Simulation summary

K<sub>2</sub>ThMo<sub>3</sub>O<sub>12</sub> (space group C2/c) by r2SCAN meta-GGA → energy separation between the two highest valence bands 0.00 eV
NaSrPbNbO6 (space group F-43m) by HSE06 hybrid DFT → cell volume per atom 13.5 Å³ per atom
Fe2Pd7 (space group Fmmm) by r2SCAN meta-GGA → formation enthalpy -0.16 eV/atom
BaSrCu<sub>2</sub>Sb<sub>2</sub> (space group Imm2) by optB86b-vdW (remark: doubtful: it includes the strain energy of another functional's geometry) → excess enthalpy over a mechanical mixture of P63/mmc BaCuSb and P63/mmc SrCuSb 8.023 meV atom⁻¹
C<sub>24</sub>H<sub>30</sub>F<sub>8</sub>N<sub>2</sub>O<sub>6</sub> (space group P-1) by HSE06 hybrid DFT → calculated direct gap E<sub>g</sub>^dir 5.12 eV, bandgap calculated with spin–orbit coupling (SOC) 5.10 eV
La3MgIr (space group P-1) by r2SCAN meta-GGA → main component V<sub>zz</sub> of the EFG tensor at Mg -0.29 ×10²¹ V/m², Mg quadrupolar asymmetry parameter η<sub>Q</sub> 0.77, Mg quadrupolar coupling magnitude 1.38 MHz, position of the highest-frequency peak in the magnesium NQR spectrum 0.379 MHz
K3Ta3O6(BO3)2 (space group P-62m) by r2SCAN meta-GGA (remark: signs depend on the cell's orientation) → electronic term of the EO tensor element r<sub>11</sub> -0.24 pm/V
CuCd<sub>2</sub>GaS<sub>4</sub> (space group I-42m), -0.5% uniaxial strain along [001] by HSE06 hybrid DFT → calculated lowest direct bandgap 1.934 eV, directional harmonic mean hole mass ⟨1/m<sub>h</sub>*⟩⁻¹ 0.776 m₀, total energy per atom referenced to zero strain 0.084 meV atom⁻¹, uniaxial stress (tension positive) -0.242 GPa